Computed values

According to r2SCAN+rVV10 shifted to the HSE06 gap, Fr5IBr4 (Immm) has a direct absorption edge (α = 1 μm⁻¹) of 4.81 eV, a calculated E$_{onset}$ − E$_g$ of 0.34 eV, a direct absorption edge (α = 10 μm⁻¹) of 5.63 eV, an optical absorption coefficient for vertical transitions at a wavelength of 589 nm of 0.00 per μm and a η$_{max}$ of an ideal 0.5 μm thick solar cell (direct transitions only) of 0.0 %.

According to r2SCAN+rVV10 shifted to the HSE06 gap, Eu(NH$_3$)$_2$Br$_2$ (C2/m) has a direct absorption edge (α = 1 μm⁻¹) of 3.33 eV, a calculated E$_{onset}$ − E$_g$ of 0.54 eV, a direct absorption edge (α = 10 μm⁻¹) of 4.27 eV, an optical absorption coefficient for vertical transitions at a wavelength of 589 nm of 0.00 per μm and a η$_{max}$ of an ideal 0.5 μm thick solar cell (direct transitions only) of 2.9 %.

At the r2SCAN+rVV10 shifted to the HSE06 gap level, C$_7$H$_7$CuNO$_6$ (C2/c) shows a direct absorption edge (α = 1 μm⁻¹) of 4.31 eV, a calculated E$_{onset}$ − E$_g$ of 0.10 eV, a direct absorption edge (α = 10 μm⁻¹) of 5.69 eV, an optical absorption coefficient for vertical transitions at a wavelength of 589 nm of 0.00 per μm and a η$_{max}$ of an ideal 0.5 μm thick solar cell (direct transitions only) of 0.0 %.

At the r2SCAN shifted to the HSE06 gap level, BiTa$_3$O$_9$ (P2$_1$/m) shows a direct absorption edge (α = 1 μm⁻¹) of 4.51 eV, a calculated E$_{onset}$ − E$_g$ of 0.22 eV, a direct absorption edge (α = 10 μm⁻¹) of 4.83 eV, an optical absorption coefficient for vertical transitions at a wavelength of 589 nm of 0.00 per μm and a η$_{max}$ of an ideal 0.5 μm thick solar cell (direct transitions only) of 0.0 %.

At the r2SCAN shifted to the HSE06 gap level, K$_3$ScNb$_2$O$_8$ (P$\bar{3}$m1) shows a direct absorption edge (α = 1 μm⁻¹) of 5.70 eV, a calculated E$_{onset}$ − E$_g$ of 0.12 eV, a direct absorption edge (α = 10 μm⁻¹) of 6.12 eV, an optical absorption coefficient for vertical transitions at a wavelength of 589 nm of 0.00 per μm and a η$_{max}$ of an ideal 0.5 μm thick solar cell (direct transitions only) of 0.0 %.

At the r2SCAN shifted to the HSE06 gap level, K$_2$H$_2$P$_2$O$_6$·2H$_2$O (P2$_1$/c) shows a direct absorption edge (α = 1 μm⁻¹) of 7.08 eV, a calculated E$_{onset}$ − E$_g$ of 0.24 eV, a direct absorption edge (α = 10 μm⁻¹) of 7.54 eV, an optical absorption coefficient for vertical transitions at a wavelength of 589 nm of 0.00 per μm and a η$_{max}$ of an ideal 0.5 μm thick solar cell (direct transitions only) of 0.0 %.

At the r2SCAN+rVV10 shifted to the HSE06 gap level, C$_{14}$H$_8$N$_2$ (C2/c) shows a direct absorption edge (α = 1 μm⁻¹) of 3.87 eV, a calculated E$_{onset}$ − E$_g$ of 0.21 eV, a direct absorption edge (α = 10 μm⁻¹) of 3.91 eV, an optical absorption coefficient for vertical transitions at a wavelength of 589 nm of 0.00 per μm and a η$_{max}$ of an ideal 0.5 μm thick solar cell (direct transitions only) of 0.1 %.

According to r2SCAN shifted to the HSE06 gap, GdDyCu$_2$O$_4$ (P$\bar{3}$m1) (remark: 4f levels left out) has a direct absorption edge (α = 1 μm⁻¹) of 4.03 eV, a calculated E$_{onset}$ − E$_g$ of 0.11 eV, a direct absorption edge (α = 10 μm⁻¹) of 4.07 eV, an optical absorption coefficient for vertical transitions at a wavelength of 589 nm of 0.00 per μm and a η$_{max}$ of an ideal 0.5 μm thick solar cell (direct transitions only) of 0.0 %.

According to r2SCAN+rVV10 shifted to the HSE06 gap, C$_{14}$H$_{34}$CuN$_4$O$_{18}$S$_2$ (P$\bar{1}$) has a direct absorption edge (α = 1 μm⁻¹) of 5.25 eV, a calculated E$_{onset}$ − E$_g$ of 1.46 eV, a direct absorption edge (α = 10 μm⁻¹) of 6.35 eV, an optical absorption coefficient for vertical transitions at a wavelength of 589 nm of 0.00 per μm and a η$_{max}$ of an ideal 0.5 μm thick solar cell (direct transitions only) of 0.0 %.

At the r2SCAN+rVV10 shifted to the HSE06 gap level, InOCl (Pmmn) shows a direct absorption edge (α = 1 μm⁻¹) of 4.52 eV, a calculated E$_{onset}$ − E$_g$ of 0.52 eV, a direct absorption edge (α = 10 μm⁻¹) of 4.96 eV, an optical absorption coefficient for vertical transitions at a wavelength of 589 nm of 0.00 per μm and a η$_{max}$ of an ideal 0.5 μm thick solar cell (direct transitions only) of 0.0 %.

At the r2SCAN+rVV10 shifted to the HSE06 gap level, RbNaInBr$_3$ (P2$_1$/m) shows a direct absorption edge (α = 1 μm⁻¹) of 3.98 eV, a calculated E$_{onset}$ − E$_g$ of 0.28 eV, a direct absorption edge (α = 10 μm⁻¹) of 4.19 eV, an optical absorption coefficient for vertical transitions at a wavelength of 589 nm of 0.00 per μm and a η$_{max}$ of an ideal 0.5 μm thick solar cell (direct transitions only) of 0.2 %.

According to r2SCAN+U shifted to the HSE06 gap, Ra$_2$CoB$_6$O$_{12}$ (R$\bar{3}$) has a direct absorption edge (α = 1 μm⁻¹) of 6.15 eV, a calculated E$_{onset}$ − E$_g$ of 1.14 eV, a direct absorption edge (α = 10 μm⁻¹) of 7.51 eV, an optical absorption coefficient for vertical transitions at a wavelength of 589 nm of 0.00 per μm and a η$_{max}$ of an ideal 0.5 μm thick solar cell (direct transitions only) of 0.0 %.